Computed values

Compound, Space group, Method, Result
SrAgMnCl6, P-31c, r²SCAN+U+rVV10, unit-cell volume 444.1 Å³; number of formula units Z 2; volume per atom 24.67 Å³
AuSbS3, #14, r²SCAN+rVV10, unit-cell volume (Z = 4) 520.4 Å³
Zr2VRe3, #194, PBE, unit-cell volume (12 atoms) 207.4 Å³; volume per atom 17.28 Å³
La2MgTiO6, P21/c, BLYP, unit-cell volume 258.4 Å³; number of formula units Z 2